Calculated properties

formula & symmetry & system & method & charge-state 0 formation energy (E_F at the VB maximum) [eV] \\
\hline
ordered Mg0.2Cd0.8Te & I-4m2, No. 119 & cadmium on the magnesium site (CdMg), in the growth that favours it most & r²SCAN+rVV10 with HSE06 band edges & 0.00 \\